First-principles data

Q: What does r²SCAN+rVV10 with HSE06 band edges give for the InS(100)/SrN2O6(110) heterojunction?
A: The valence band offset of InS with respect to SrN2O6 is 2.90 eV and the conduction band offset of InS with respect to SrN2O6 is -0.997 eV.

Task: estimate the r²SCAN+U result for Mg14ZnFeO16 in Pmmm.
Answer: shear modulus G 122 GPa, modulus of elasticity in tension 296 GPa, Poisson ratio (ν) 0.21, density 3.96 g/cc, bulk modulus 169 GPa and Ranganathan–Ostoja-Starzewski anisotropy index 0.12

Q: What does r²SCAN+U give for Ba2MnV2O8(OH) in P21/m (at 300 K)?
A: The median mean free path of heat-carrying phonons is 7.1 nm, the median phonon group velocity (heat-carrying modes) is 2.2 km/s and the τ_median of heat-conducting phonons is 3.2 ps.

Q: What does r²SCAN+rVV10 give for 1T''-NbTe2?
A: The (ρλ)_max (worst transport axis) is 104 ×10⁻¹⁶ Ω m².

Q: What does DFT-HSE06 give for the (11-20) surface of CoNiCu2 in P-6m2 (3.7 Å film) (remark: doubtful: the cells may be in different spin or electronic states, so their differences needn't come from the stated change)?
A: The magnetic moment is 0.72 μ_B/atom.

Task: estimate the r²SCAN shifted to the HSE06 gap result for Mg2TiGeN4 in Pmn21.
Answer: refractive index for 589 nm light polarised parallel to the a-axis 2.34, refractive index along the b axis at 589 nm 2.26 and refractive index nc at 589 nm 2.36

Task: estimate the r²SCAN+U+rVV10 result for MoI3 in P63/mcm.
Answer: incompressibility 13 GPa

Q: What does DFT-r2SCAN give for NiSn in P63/mmc?
A: The nickel 3d occupation number per atom is 8.9, the normalized first moment of the occupied Ni 3d projected density of states about EF is -2.01 eV, the tin 5s occupation number per atom is 1.5, the normalized first moment of the occupied Sn 5s projected density of states about EF is -7.44 eV, the tin 5p occupation number per atom is 2.7 and the normalized first moment of the occupied Sn 5p projected density of states about EF is -3.36 eV.